DFT results

## Sb2TeS2 (R3m, #160), (01-18) surface plane
r2SCAN+rVV10 results
surface energy: 0.29 J/m²

## BZO (BaZrO3) (Imma, #74), (100) surface plane
r2SCAN+rVV10 results
surface energy: 1.53 J/m²

## AgH2F3 (C2/c), (010) surface
r²SCAN results
surface energy: 0.32 J/m²

## Zr4RuAlC2 (P-6m2, #187), (11-20) surface plane, t_film = 6.5 Å
HSE06 results
remark: doubtful: it includes the strain energy of another functional's geometry
surface energy: 2.02 J/m²

## Sc6In2O (Fm-3m, #225), (110) surface plane
r²SCAN results
surface energy: 1.33 J/m²

## Li2Mn2GaTe5 (P1, #1), (100) surface plane
r²SCAN results
surface energy: 0.34 J/m²

## La2FePdO6 (R-3, #148), (11-20) surface plane, t_film = 11.3 Å
r²SCAN results
remark: not the ground state
surface energy: 0.88 J/m²

## CaLaAl (P63/mmc, #194), (10-12) surface plane
r²SCAN results
surface energy: 0.92 J/m²

## Ba6Bi3O (Cmc21, #36), (110) surface plane, terminated by Ba over Bi and Ba
r2SCAN+rVV10 results
surface energy: 0.56 J/m²

## BaCd4Ge2 (P42/mnm), (201) surface
r²SCAN results
surface energy: 0.58 J/m²

## BeAl2Ta2O9 (Cc, #9), (100) surface plane
r²SCAN results
remark: may be polar
surface energy: 1.54 J/m²

## ZrAl3-type MgPd3, (114) surface plane, terminated by MgPd3 over MgPd3
r²SCAN results
surface energy: 1.38 J/m²

## CaRh6As4 (P-6m2, #187), (20-21) surface plane
r²SCAN results
surface energy: 1.24 J/m²

## Co3Si (I4/mcm, #140), (110) surface plane
r²SCAN results
surface energy: 2.28 J/m²

## LiPd2Be15 (P3m1, #156), (10-11) surface plane
r²SCAN results
surface energy: 2.10 J/m²

## Mg3Ag4Sn (P4/mmm, #123), (113) surface plane
r²SCAN results
surface energy: 0.85 J/m²